C3Si [Imm2] was studied in OFR2, where its cell volume equals 147.6 Å³ and its number of atoms in the cell equals 16.

Within DFT-r2SCAN, Pb$_2$As$_2$O$_7$ [No. 5] is found to have a conventional cell volume (22 atoms) of 363.4 Å³.

Within DFT-r2SCAN, LaRhCu [No. 74] is found to have a conventional cell volume (Z = 4) of 219.7 Å³ and a volume per atom of 18.31 Å³.

Within DFT-r2SCAN, LaLuY2O6 [Pm] is found to have a volume of the conventional unit cell (10 atoms) of 140.5 Å³.

Within DFT-r2SCAN, Cd$_2$ZnTeO$_6$ [No. 14] is found to have a volume of the unit cell of 231.6 Å³ and a number of formula units Z of 2.

rutile VO$_2$ was studied in PET-OMat-S (machine-learned potential) (remark: doubtful: it relaxed to a cell whose proportions differ from the given one's by over 8%), where its unit cell volume equals 61.83 Å³, its number of atoms in the cell equals 6 and its volume per atom equals 10.31 Å³.

Within PET-OMat-S (machine-learned potential), CoVO$_4$ [No. 65] is found to have a unit cell volume (12 atoms) of 114.0 Å³.

Within DFT (LDA), LaHCl2 [P63/mmc] is found to have a cell volume V (Z = 2) of 169.6 Å³ and a volume per atom of 21.20 Å³.

AgBiMo2O8 [C2/m] was studied in r2SCAN+rVV10, where its unit cell volume (48 atoms) equals 622.1 Å³.

KMg$_4$P$_3$ [No. 123] was studied in AM05, where its unit cell volume equals 191.9 Å³ and its number of atoms in the cell equals 8.

Ca2MgVO4 [Cmmm] was studied in HISS (remark: not the ground state), where its unit-cell volume (16 atoms) equals 188.2 Å³ and its volume per atom equals 11.76 Å³.

Within BLYP, γ-TiAl [No. 123] is found to have a unit-cell volume (Z = 1) of 33.81 Å³.